Calculated properties

GFN1-xTB (tight binding) gives Al3PAs2 [I-4m2] ((110) in-plane biaxial strain of -0.8%) a lowest zone-center optical phonon frequency (negative if imaginary) of 60.77 cm-1.
DFT-HSE06 predicts that RbKZnSn [P21/m] ((001) in-plane biaxial strain of +2.4%) has a lowest zone-center optical phonon frequency (negative if imaginary) of 40.81 cm-1.
DFT-PBEsol predicts that BaZrWO6 [P312] has a lowest zone-center optical phonon frequency (negative if imaginary) of 43.95 cm-1, a one-third of the trace of the high-frequency dielectric tensor of 4.157, a mean long-wavelength refractive index of 2.039 and a birefringence (ne − no) of -0.278.
rVV10 predicts that CaCdAsCl [R-3m] (on the lattice of CaZnAsCl) has a lowest zone-center optical phonon frequency (negative if imaginary) of 53.94 cm-1.
DFT-HSE06 gives CaBi2 [P21/m] (fixed CaSb2 cell) (remark: doubtful: a control may not isolate what it is meant to, or may not be quite as described) a lowest zone-center optical phonon frequency (negative if imaginary) of 32.08 cm-1.
DFT-PBEsol predicts that Mn4Zn3GaSi4 [Amm2] (fixed Mn4Zn3GaGe4 cell) has a lowest zone-center optical phonon frequency (negative if imaginary) of 100.1 cm-1.
DFT-PBEsol gives Au2As [Fm-3m] a lowest zone-center optical phonon frequency (negative if imaginary) of 79.03 cm-1.
DFT-PBEsol predicts that ilmenite NiTiO3 [R-3] (remark: not the ground state) has a lowest zone-center optical phonon frequency (negative if imaginary) of 194.9 cm-1.